| crystal | space group | functional | E$_{g}$ (HSE06+SOC) [eV] | spin splitting at the top of the valence band with the HSE06 hybrid functional [meV] | linear-in-k spin-splitting parameter of the valence band edge from HSE06 [eV Å] | Rashba contribution to the spin texture at the valence band edge (HSE06) [%] | uniaxial share of the spin texture around the valence band maximum, calculated with HSE06 [%] | HSE06 overall share of valence-band-edge spins along a single axis [%] |
|---|---|---|---|---|---|---|---|---|
| Bi$_{5}$Sb$_{3}$C$_{6}$H$_{12}$Te$_{10}$Cl$_{4}$ | P1 | HSE06 with spin-orbit coupling | 0.24 | 110 | 1.79 | 99 | 57 | 55 |